Simulation summary

- R-Nb2O5 (space group C2/m): GGA-PBEsol unit cell volume (14 atoms) 194.1 Å³
- Ca3Pd2C12 (space group P6/mmm, no. 191): r²SCAN unit cell volume (Z = 1) 209.9 Å³
- Tl2CuAsO4 (space group P21): r²SCAN unit cell volume 276.5 Å³, number of atoms in the cell 16, volume per atom 17.28 Å³
- CaHf3N4 (space group Pm-3m, no. 221): r²SCAN unit cell volume 96.00 Å³, number of atoms in the cell 8
- RbCaCeCl6 (space group P-31c, no. 163): r2SCAN+U unit cell volume (18 atoms) 632.7 Å³
- Cd3P2 (space group Pn-3m): r²SCAN unit cell volume (Z = 2) 238.4 Å³, volume per atom 23.84 Å³
- wurtzite InAs: GFN1-xTB (tight binding) unit cell volume 112.4 Å³, number of formula units Z 2
- C3H11NO7P2Zn (space group P-1, no. 2): r2SCAN+rVV10 unit cell volume 444.5 Å³, number of formula units Z 2
- HfSnPtS6 (space group P-31c, no. 163): rev-vdW-DF2 unit cell volume 398.5 Å³, number of atoms in the cell 18
- Ti2Ag (space group I4/mmm, no. 139): GGA-PBE unit cell volume (6 atoms) 104.3 Å³
- NiPd2Sn4 (space group P1): r2SCAN+rVV10 unit cell volume 136.0 Å³, number of atoms in the cell 7, volume per atom 19.43 Å³
- ZrTiN2 (space group P-6m2, no. 187): GGA-PBEsol unit cell volume (4 atoms) 42.28 Å³, volume per atom 10.57 Å³